Calculated properties

| Crystal | Case | Method | Maximum PF/τ at room temperature [×10¹⁰ W/(m K² s)] | Maximum PF/τ at 600 K [×10¹⁰ W/(m K² s)] | Maximum PF/τ at 900 K [×10¹⁰ W/(m K² s)] |
|---|---|---|---|---|---|
| chalcopyrite-type CuPN2 | p-type carriers | HSE06 + SOC | 25 | 34 | 33 |